Computed values

Formula & Symmetry & Functional & Result \\
\hline
CuSiC & F-43m & PBEsol & unit cell volume 140.1 Å³; number of formula units Z 4; volume per atom 11.67 Å³ \\
orthorhombic Zn$_{2}$Hg$_{3}$S$_{5}$ & Imm2 & r2SCAN & conventional cell volume 463.8 Å³; number of atoms in the cell 20 \\